SnB4S7 (Pmn21)
functional: r2SCAN
remark: signs depend on the cell's orientation
electro-optical coefficient r33: 3.99 pm/V
electro-optical coefficient r13: -0.67 pm/V
electro-optical coefficient r23: -0.60 pm/V
electro-optical coefficient r51: -0.29 pm/V
electro-optical coefficient r42: 0.17 pm/V

CaZn2Ti2O7 (Imm2)
functional: r2SCAN
remark: signs depend on the cell's orientation
electro-optical coefficient r51: 8.07 pm/V
electro-optical coefficient r42: 6.60 pm/V
electro-optical coefficient r13: 4.33 pm/V
electro-optical coefficient r23: 4.19 pm/V
electro-optical coefficient r33: 0.00 pm/V

Rb2Sr2(CO3)3 (I213)
functional: r2SCAN
remark: signs depend on the cell's orientation
electro-optical coefficient r41: -0.33 pm/V

LiGaSiO4 (Pna21)
functional: r2SCAN
remark: signs depend on the cell's orientation
electro-optical coefficient r33: 0.37 pm/V
electro-optical coefficient r23: 0.24 pm/V
electro-optical coefficient r13: 0.14 pm/V
electro-optical coefficient r42: -0.08 pm/V
electro-optical coefficient r51: 0.04 pm/V

lutetium yttrium oxide (Lu3Y5O12) (P1)
functional: r2SCAN
remark: signs depend on the cell's orientation
electro-optical coefficient r61: 0.03 pm/V
electro-optical coefficient r51: 0.02 pm/V
electro-optical coefficient r23: 0.02 pm/V
electro-optical coefficient r52: -0.01 pm/V
electro-optical coefficient r63: -0.01 pm/V
electro-optical coefficient r22: -0.01 pm/V

zinc beryllium sulfide (ZnBeS2) (Pmn21)
functional: r2SCAN
remark: signs depend on the cell's orientation
electro-optical coefficient r42: -0.81 pm/V
electro-optical coefficient r23: -0.76 pm/V
electro-optical coefficient r51: 0.63 pm/V
electro-optical coefficient r13: 0.63 pm/V
electro-optical coefficient r33: -0.04 pm/V

bismuth magnesium gallium oxide (BiMg2GaO6) (R3)
functional: r2SCAN
remark: signs depend on the cell's orientation
electro-optical coefficient r13: 2.53 pm/V
electro-optical coefficient r11: -1.29 pm/V
electro-optical coefficient r22: 1.22 pm/V
electro-optical coefficient r33: -1.01 pm/V
electro-optical coefficient r51: -0.12 pm/V
electro-optical coefficient r41: 0.10 pm/V

LaP2 (Cc)
functional: r2SCAN
remark: signs depend on the cell's orientation
electro-optical coefficient r53: 0.49 pm/V
electro-optical coefficient r31: 0.33 pm/V
electro-optical coefficient r51: 0.18 pm/V
electro-optical coefficient r13: 0.01 pm/V

Ca3GeS4 (Pmm2)
functional: r2SCAN
remark: signs depend on the cell's orientation
electro-optical coefficient r51: 148 pm/V
electro-optical coefficient r33: 9.52 pm/V
electro-optical coefficient r13: 9.44 pm/V
electro-optical coefficient r42: 3.63 pm/V
electro-optical coefficient r23: 0.59 pm/V

C12H22CaO14 (calcium gluconate) (C2)
functional: r2SCAN and r2SCAN+rVV10
remark: signs depend on the cell's orientation
electro-optical coefficient r22: 1.10 pm/V
electro-optical coefficient r43: 0.41 pm/V
electro-optical coefficient r61: -0.31 pm/V
electro-optical coefficient r52: -0.19 pm/V
electro-optical coefficient r32: 0.18 pm/V
electro-optical coefficient r41: 0.06 pm/V

copper gallium iodide (CuGaI4) (I-4)
functional: r2SCAN and r2SCAN+rVV10
remark: signs depend on the cell's orientation
electro-optical coefficient r41: 5.75 pm/V
electro-optical coefficient r63: 4.69 pm/V
electro-optical coefficient r13: -2.15 pm/V
electro-optical coefficient r51: -1.74 pm/V

α-quartz-type gallium arsenate (P3121)
functional: r2SCAN
remark: signs depend on the cell's orientation
electro-optical coefficient r11: -1.02 pm/V
electro-optical coefficient r41: -0.02 pm/V

Se2O2F2 (C2)
functional: r2SCAN and r2SCAN+rVV10
remark: signs depend on the cell's orientation
electro-optical coefficient r41: -2.49 pm/V
electro-optical coefficient r43: 1.01 pm/V

Ga2GeO4 (Ama2)
functional: r2SCAN
remark: signs depend on the cell's orientation
electro-optical coefficient r51: 4.11 pm/V
electro-optical coefficient r33: 3.16 pm/V
electro-optical coefficient r13: 2.07 pm/V
electro-optical coefficient r23: 1.71 pm/V
electro-optical coefficient r42: 1.30 pm/V

Sr2B2S5 (P1)
functional: r2SCAN and r2SCAN+rVV10
remark: signs depend on the cell's orientation
electro-optical coefficient r42: -0.85 pm/V
electro-optical coefficient r11: 0.78 pm/V
electro-optical coefficient r12: 0.45 pm/V
electro-optical coefficient r51: -0.26 pm/V
electro-optical coefficient r52: 0.20 pm/V
electro-optical coefficient r61: 0.19 pm/V

ZnTe (zinc telluride) (P6422)
functional: r2SCAN and r2SCAN+rVV10
remark: signs depend on the cell's orientation
electro-optical coefficient r41: 0.38 pm/V